Calculated properties

At the r²SCAN+rVV10 level, NaTl2CdP3O12 (No. 15) shows a unit cell volume of 993.3 Å³ and a number of atoms in the cell of 76.
At the r2SCAN level, Ag3CuS3 (P21/m) shows a unit cell volume of 337.8 Å³ and a number of atoms in the cell of 14.
At the r2SCAN level, InNi2CoSb (No. 187) shows a unit cell volume (5 atoms) of 76.38 Å³ and a volume per atom of 15.28 Å³.
At the PET-OMAD-S (machine-learned potential) level, η-Sn4Au (No. 68) shows a unit cell volume (20 atoms) of 496.0 Å³.
At the SevenNet-l3i5+D3(BJ) (machine-learned potential) level, Bi2Sb2Se3Te2S (No. 8) shows a unit cell volume of 565.1 Å³ and a number of atoms in the cell of 20.
At the PET-OMat-S (machine-learned potential) level, Nb2Pd3Te8 (No. 55) shows a unit cell volume of 744.2 Å³ and a number of atoms in the cell of 26.
According to r2SCAN, Ni2Sr2O5 (No. 46) has a unit cell volume (36 atoms) of 464.0 Å³.
According to r2SCAN, Nb4Mo8IrRh3 (Cm) has a unit cell volume (Z = 2) of 506.5 Å³.